When Y5Mn2C7 [Cmmm] is calculated with DFT-r2SCAN, the Drude plasma frequency is 1.48 eV, the root mean square (RMS) electron velocity on the Fermi surface is 2.88 ×10⁵ m/s, the product of resistivity and mean free path is 71.8 ×10⁻¹⁶ Ω m², the minimum plasma energy ħω_p is 0.79 eV, the highest plasma frequency ωp in any direction is 2.27 eV and the best-axis ρλ is 33.0 ×10⁻¹⁶ Ω m².
When the (0001) Th₂Zn₂Te surface [R3̄m] is calculated with the study of a molecule's splitting in DFT (r²SCAN, on a path from the gas that only a learned potential relaxed) (remark: on (0001)), the dissociative adsorption barrier of gas-phase H₂ (r2SCAN) is 0 eV.
We ran r²SCAN+rVV10 on CsTl2AgBr4 [Cmcm] and found that its splitting of the top two valence bands is 0.13 eV.
When RbY(SeO₃)₂ [Pnma] is calculated with DFT-r2SCAN, the Fröhlich coupling constant α for electrons is 10.4, the hole Fröhlich parameter αh is 6.61 and the mean energy of the longitudinal polar phonons is 44 meV.
When Hf₂SnSb₃ [P4̄m2] is calculated with DFT-r2SCAN, the ε2^inter(3 eV) is 20 and the ε2^inter(5 eV) is 13.
When In₃Al₄P₄As₃ [R3m] (at 1.5 GPa) is calculated with DFT-PBEsol, the calculated energy band gap is 0.5 eV.
We ran rVV10 on NbMoS₄ [R3m] (+1.5% shear deformation between [112̄0] and [11̄00]) and found that its density of electronic states g(E) within roughly 0.2 eV on either side of the Fermi level is 0.478 states/eV per atom, its strain energy is 0.834 meV per atom and its τ is 0.940 GPa.
We ran DFT-r2SCAN on Sc3PdAu2 [P4/mmm] and found that its single-crystal elastic constant C11 is 155 GPa, its single-crystal elastic constant C12 is 102 GPa, its single-crystal elastic constant C13 is 97.2 GPa, its single-crystal elastic constant C33 is 163 GPa, its single-crystal elastic constant C44 is 44.8 GPa and its single-crystal elastic constant C66 is 46.5 GPa.
We ran DFT-r2SCAN on Rb₂KHoF₆ [Fm3̄m] and found that its DOS effective mass md* of the conduction band is 0.53 mₑ, its CB effective density of states at 300 K is 9.8e+18 cm^-3 and its energy of the next conduction band above the lowest one is 2.49 eV.
We ran PET-OMat-S (machine-learned potential) on Zr₅Ti₃Co₂Ag₆ [I4mm] (at 5 GPa) and found that its atomic volume is 17 A^3/atom.
We ran r²SCAN with HSE06 band edges on Cl_O in fluoborite (Mg₃(BO₃)F₃) and found that its emission bandwidth at 300 K for hole capture by a center of charge -1 is 1.14 eV.
We ran r²SCAN+rVV10 on YSbI6 [C2] and found that its conduction-band effective mass at 5° from [101] is 0.61 mₑ, its electron m* (∥ b) is 2.1 mₑ and its conduction-band effective mass at 5° from [101̄] is 3.3 mₑ.